With r²SCAN, we obtain for CaHg4F12 in I4/mmm a field gradient Vzz (Ca) of -0.85 ×10²¹ V/m², a field gradient's asymmetry (Ca) of 0.00, a quadrupole coupling size (Ca) of 0.838 MHz and a highest NQR line (Ca) of 0.180 MHz.

With r2SCAN+rVV10, we obtain for Ba3Te2S in Immm an energy above hull of 40 meV/atom, a cohesive energy of 4.65 eV/atom, a density of 4.89 g/cm³ and a formation energy with spin-orbit coupling of -2.181 eV/atom.

Calculations on RbCo2Se2 in I4/mmm with GGA-PBEsol yield a volume of 19.8 Å³/atom.

With r²SCAN, we obtain for Y5RuCu4 in P4/mmm a plasma frequency of 4.35 eV, a rms Fermi velocity of 4.92 ×10⁵ m/s, a resistivity times mean free path of 13.7 ×10⁻¹⁶ Ω m², a lowest plasma frequency of 4.11 eV, a highest plasma frequency of 4.46 eV and a resistivity times mean free path along best axis of 12.3 ×10⁻¹⁶ Ω m².

With r2SCAN shifted to the HSE06 gap with spin–orbit coupling, we obtain for BaBiBSe4 in P21/m a calculated onset above band gap of 0.26 eV, an onset of direct absorption at 10 per μm of 1.94 eV, a direct absorption at 589 nm of 23 per μm and an efficiency of an ideal solar cell 0.5 μm thick by direct absorption of 24.2 %.

Calculations on SrMn(BO3)2 in R-3 with r2SCAN+U yield a rms displacement at 298 K (Sr, c) of 0.076 Å, a rms displacement at 298 K (Sr, perpendicular to c) of 0.088 Å, a rms displacement at 298 K (Mn, c) of 0.071 Å, a rms displacement at 298 K (Mn, perpendicular to c) of 0.054 Å, a rms displacement at 298 K (B, c) of 0.080 Å and a rms displacement at 298 K (B, perpendicular to c) of 0.066 Å.

Calculations on TiTaSnSe6 in P3m1 (in the HfTaSnSe6 lattice) with r2SCAN+D3(BJ) yield a density of states within about 0.2 eV of the Fermi level of 0.356 states/eV per atom.

With r²SCAN, we obtain for the aluminum 2p core state in Fe5Al8 in I-43m (reference: aluminium, in space group 225) a binding energy from the Fermi level of 72.44 eV, a binding energy shift of -0.26 eV, an initial state part of the shift of -0.53 eV and a screening part of the shift of 0.27 eV.

With r2SCAN with spin–orbit coupling, we obtain for mobile electrons in TaRuAs in F-43m (remark: The undoped crystal's own electrons and holes change the coefficient by 10 μV/K or more up to 10¹⁸ per cm³ at 900 K, and the second set's often at heavier doping and lower temperature too. Those values hang on the gap, and on giving electrons and holes the same relaxation time. r2SCAN usually makes a gap too narrow. HSE06 gives these bands a gap of 1.32 eV) a highest power factor over relaxation time (300 K) of 17 ×10¹⁰ W/(m K² s), a highest power factor over relaxation time (600 K) of 54 ×10¹⁰ W/(m K² s) and a highest power factor over relaxation time (900 K) of 97 ×10¹⁰ W/(m K² s).

With r²SCAN, we obtain for Sr3Rh2P in R-3c a resistivity times mean free path along worst axis of 124 ×10⁻¹⁶ Ω m².

Calculations on YInTeS in R3m with r2SCAN+rVV10 yield a calculated least direct gap with spin-orbit coupling of 1.84 eV.

With HSE, we obtain for Ga4AlP2As3 in Imm2 a calculated widest gap near the Fermi level of 1.971 eV and a calculated gap between filled and empty levels of 1.971 eV.